Simulation summary

crystal & space group & method & result & experiment \\
\hline
NaMnF4 & P21/c, no. 14 & r²SCAN+U & Curie temperature 21 K; mean-field ordering temperature 40 K; θ_CW 40 K; energy span of the magnon dispersion 10 meV; spin-wave stiffness 6.6 meV Å²; exchange stiffness constant 0.14 pJ/m & Curie-Weiss temperature = -19 K (powder, magnetic susceptibility) \\
La6RhO12 & R-3, no. 148 & DFT (r2SCAN) & Curie temperature 4.4 K; mean-field ordering temperature 6.7 K; θ_CW 6.7 K; energy span of the magnon dispersion 2.7 meV; spin-wave stiffness 6.6 meV Å²; exchange stiffness constant 0.03 pJ/m & - \\
NiMnSe2 & P-3m1, no. 164 & DFT (r2SCAN) & Curie temperature 562 K; mean-field ordering temperature 665 K; θ_CW -409 K; energy span of the magnon dispersion 264 meV; spin-wave stiffness 685 meV Å²; exchange stiffness constant 12 pJ/m & - \\
V5Cr3 & P4/mmm & DFT (r2SCAN) & Curie temperature 486 K; mean-field ordering temperature 811 K; θ_CW -685 K; energy span of the magnon dispersion 480 meV & - \\
TaCoAl & P-62m & DFT (r2SCAN) & Curie temperature 324 K; mean-field ordering temperature 439 K; θ_CW 365 K; energy span of the magnon dispersion 513 meV & - \\
Sc12Co6Si & Im-3, no. 204 & DFT (r2SCAN) & Curie temperature 161 K; mean-field ordering temperature 232 K; θ_CW 232 K & - \\
Ba2LaMoO6 & P21/c & r²SCAN+U & Curie temperature 11 K; mean-field ordering temperature 17 K; θ_CW 17 K; energy span of the magnon dispersion 22 meV; spin-wave stiffness 33 meV Å²; exchange stiffness constant 0.08 pJ/m & - \\
Ti3Ni2IrGa3 & P-62m, no. 189 & DFT (r2SCAN) & Curie temperature 62 K; mean-field ordering temperature 99 K; θ_CW 99 K; energy span of the magnon dispersion 171 meV & - \\